Within DFT-r2SCAN, ZnTiN2 (zinc titanium nitride) (I-42d) is found to have a n_o of 2.689 and a n (E ∥ c) of 2.784.

Ti3Bi2Sb (Cmcm) was studied in DFT-PBEsol, where its Θ_D (elastic) equals 298.7 K.